Calculations on the (111) surface of LiVO2(OH)2 (space group P1) with r2SCAN+rVV10 yield a surface energy of 0.45 J/m².
Calculations on the (1 0 2) surface plane of Sr-åkermanite (Sr2MgSi2O7) with DFT (r2SCAN) (remark: perhaps lowered by a distortion) yield a surface energy of 1.15 J/m².
With r2SCAN+D3(BJ)-ATM, we obtain for the (100) surface of Ga4Al2AsSb5 (space group C2) (12.8 Å film) (remark: doubtful: it includes the strain energy of another functional's geometry) a surface energy of 0.72 J/m².
With DFT (r2SCAN), we obtain for the (1 1 0) surface plane of Tl2Si2Se5 (space group Cmcm, no. 63) a surface energy of 0.10 J/m².